- Pb3S2Se (C2/c, No. 15), -2.4% biaxial strain in the (001) plane, other dimensions held: PBEsol lowest optical phonon at the zone centre (negative if imaginary) 49.94 cm⁻¹
- AgSbTe (C2/m, No. 12): r2SCAN+rVV10 absorption of a small sphere in water (400 to 700 nm) 9.1 μm²/μm³, absorption of a small sphere in water (700 to 1350 nm) 3.5 μm²/μm³
- ScMgZrIr (F-43m, No. 216): r2SCAN reflectance (450 nm) 38 %, reflectance (550 nm) 40 %, reflectance (633 nm) 43 %, reflectance (650 nm) 45 %
- Im-3m K(110)/Fm-3m K2Pt(111) contact, coincidence cell 2: r2SCAN+rVV10 with HSE06 band edges (remark: this method failed a lab check: a barrier's change between two metals on one substrate) electron barrier 0.148 eV, hole barrier 1.68 eV
- Ce2AsBr2 (P-3m1): r2SCAN+rVV10 net magnetic moment 0.00 μB per atom
- Cs2BaCdAs2 (C2, No. 5): MS1 (remark: doubtful: it includes the strain energy of another functional's geometry) formation energy -0.63 eV per atom
- Zr2Rh4Pd2B (I4/mmm, No. 139): r2SCAN quadrupole coupling size (B) 0.547 MHz, highest NQR line (B) 0.274 MHz
- Au(001)/MgSiN2(010): r2SCAN+rVV10 (remark: this method failed its lab check) work of separation 1.18 J/m², work of adhesion (at most twice the metal's surface energy) 1.18 J/m², contact angle 99 degrees